Calculated properties

compound  symmetry  system  theory  remark  result
tetragonal PbCsBr3  -  electron carriers  r2SCAN + spin-orbit coupling  -  peak τ-scaled power factor σS²/τ at 300 K 1.8 ×10¹⁰ W/(m K² s); peak τ-scaled power factor σS²/τ at 600 K 5.5 ×10¹⁰ W/(m K² s); peak τ-scaled power factor σS²/τ at 900 K 12 ×10¹⁰ W/(m K² s)
AgYBaS3  #63  free holes  r2SCAN + spin-orbit coupling  -  peak thermoelectric power factor per relaxation time at 300 K for a thermopower magnitude of 100 μV/K or more 8.4 ×10¹⁰ W/(m K² s)
RbH5P2O8  #15  electron carriers  r2SCAN + spin-orbit coupling  -  peak τ-scaled power factor σS²/τ at 300 K 3.0 ×10¹⁰ W/(m K² s); peak τ-scaled power factor σS²/τ at 600 K 8.4 ×10¹⁰ W/(m K² s); peak τ-scaled power factor σS²/τ at 900 K 15 ×10¹⁰ W/(m K² s)
Pt2LaB  #180  free holes  r2SCAN + spin-orbit coupling  The undoped crystal's own electrons and holes change the coefficient by 10 μV/K or more up to 10²¹ per cm³ at 300 K, up to 10²¹ at 600 K and up to 10²¹ at 900 K, and the second set's often at heavier doping and lower temperature too. Those values, of which some even have their sign reversed, hang on the overlap, and on giving electrons and holes the same relaxation time. r2SCAN can close a real gap. HSE06 gives these bands no gap  peak τ-scaled power factor σS²/τ at 300 K 0.00029 ×10¹⁰ W/(m K² s); peak τ-scaled power factor σS²/τ at 600 K 6.7e-06 ×10¹⁰ W/(m K² s)